Simulation summary

| compound | symmetry | theory | result |
|---|---|---|---|
| Ta$_{11}$W | Cmmm, No. 65 | r2SCAN | unit-cell volume 429.5 Å³; number of atoms in the cell 24 |
| SrCaTiSnO$_{6}$ | Pmmm, No. 47 | MACE-MPA-0 (machine-learned potential) | unit-cell volume (Z = 1) 127.9 Å³; volume per atom 12.79 Å³ |
| rutile GeO2 | P42/mnm | HSE06 | unit-cell volume 55.63 Å³; number of atoms in the cell 6; volume per atom 9.271 Å³ |
| FeMoF$_{6}$ | R$\bar{3}$, No. 148 | r2SCAN+U | unit-cell volume (hexagonal axes) 317.8 Å³; number of atoms in the cell 24 |
| Mn$_{2}$Fe$_{2}$Ni$_{7}$Pt$_{5}$ | I$\bar{4}$2m, No. 121 | PET-OMat-S (machine-learned potential) | unit-cell volume 411.8 Å³; number of formula units Z 2; volume per atom 12.87 Å³ |
| YTiTaO6 | P42nm | r2SCAN | unit-cell volume (Z = 2) 219.7 Å³; volume per atom 12.21 Å³ |
| TaP | P-62m | PBEsol | unit-cell volume (6 atoms) 105.3 Å³; volume per atom 17.55 Å³ |
| SrLa$_{3}$Ni$_{2}$O$_{8}$ | Amm2, No. 38 | PBE+U | unit-cell volume 376.9 Å³; number of atoms in the cell 28 |
| δ-NbN | - | LDA | unit-cell volume 82.64 Å³; number of atoms in the cell 8 |
| Sn$_{6}$BiAs$_{3}$ | R$\bar{3}$m, No. 166 | PBEsol | unit-cell volume (hexagonal axes, Z = 3) 946.1 Å³ |
| NaScSe$_{2}$ | P3m1, No. 156 | r2SCAN | unit-cell volume (Z = 2) 184.2 Å³ |
| Mg$_{2}$Pd$_{3}$Pb | C2/m, No. 12 | SG4 | unit-cell volume 201.3 Å³; number of formula units Z 2; volume per atom 16.78 Å³ |
| In5AsP3Sb | P1 | GFN1-xTB (tight binding) | unit-cell volume (10 atoms) 280.8 Å³ |
| Cu | Fm$\bar{3}$m, No. 225 | EAM (force field) | unit-cell volume 47.24 Å³; number of atoms in the cell 4; volume per atom 11.81 Å³ |
| cubic Hf$_{3}$N$_{4}$ | I$\bar{4}$3d, No. 220 | LDA | unit-cell volume 287.0 Å³; number of atoms in the cell 28 |
| corundum-type Ti2O3 | R-3c | LDA | unit-cell volume (hexagonal axes) 299.3 Å³; number of atoms in the cell 30 |
| InSiCN | P3m1, No. 156 | PET-OMat-S (machine-learned potential) | unit-cell volume 51.49 Å³; number of atoms in the cell 4 |
| La$_{3}$IrO$_{7}$ | Cmcm, No. 63 | MACE-MPA-0 (machine-learned potential) | unit-cell volume 647.0 Å³; number of formula units Z 4; volume per atom 14.71 Å³ |
| Sn5S2SeTe2 | I4mm | LDA | unit-cell volume (20 atoms) 547.0 Å³ |
| Ba2Pt6CuSi | R-3m | r2SCAN | unit-cell volume (hexagonal axes) 623.7 Å³; number of atoms in the cell 30 |
| B$_{2}$PN | P$\bar{4}$m2, No. 115 | LDA | unit-cell volume (4 atoms) 33.72 Å³ |
| Ge$_{2}$N$_{2}$O | Cmc2$_{1}$, No. 36 | r2SCAN | unit-cell volume 276.0 Å³; number of atoms in the cell 20 |
| tetragonal CuK4RbO2S | P4/mmm | MACE-MPA-0 (machine-learned potential) | unit-cell volume (9 atoms) 251.1 Å³; volume per atom 27.90 Å³ |
| CaZnO$_{2}$ | P$\bar{6}$m2, No. 187 | PBE | unit-cell volume (4 atoms) 57.15 Å³ |
| Ra$_{3}$As$_{2}$S$_{8}$ | R$\bar{3}$c, No. 167 | r2SCAN+rVV10 | unit-cell volume (hexagonal axes, 78 atoms) 2510 Å³ |
| Ba$_{4}$Al$_{6}$O$_{13}$ | I$\bar{4}$3m, No. 217 | HSE06 | unit-cell volume (Z = 2) 805.9 Å³ |
| Na$_{2}$NiO$_{2}$ | R$\bar{3}$m, No. 166 | PBEsol | unit-cell volume (hexagonal axes, Z = 3) 204.0 Å³ |
| Mg$_{9}$In$_{4}$ | I4/m, No. 87 | r2SCAN | unit-cell volume 584.0 Å³; number of formula units Z 2; volume per atom 22.46 Å³ |
| CaCu$_{4}$In$_{8}$ | I4/mmm, No. 139 | r2SCAN | unit-cell volume 521.8 Å³; number of atoms in the cell 26; volume per atom 20.07 Å³ |
| YNbRu2 | Fm-3m | r2SCAN | unit-cell volume 277.4 Å³; number of formula units Z 4; volume per atom 17.34 Å³ |
| In$_{2}$GaTeSe$_{2}$ | Cm, No. 8 | HSE06+D3 | unit-cell volume (24 atoms) 738.4 Å³; volume per atom 30.76 Å³ |
| KAsO$_{3}$ | Immm, No. 71 | MACE-MPA-0 (machine-learned potential) | unit-cell volume (Z = 4) 407.6 Å³ |